Ca2Co3Cd in R-3m, 120° spin configuration | DFT-PBEsol | net magnetic moment 0.00 μB per atom
Li3SrMnN3 in R-3 | DFT-r2SCAN | energy above hull 0.0 meV/atom | cohesive energy 3.78 eV/atom | density 3.67 g/cm³
CoMnSeO6 in C2/c | r²SCAN+U | quadrupole coupling size (Mn) 36.4 MHz | highest NQR line (Mn) 10.7 MHz | field gradient Vzz (Se) 3.75 ×10²¹ V/m² | field gradient's asymmetry (Se) 0.57
Ag2CdSiSe4 in I-42m, uniaxially strained by +1% along [001], zero transverse strain | SevenNet-l3i5+D3(BJ) (machine-learned potential) (remark: without LO-TO splitting) | highest zone-center phonon frequency 405 cm⁻¹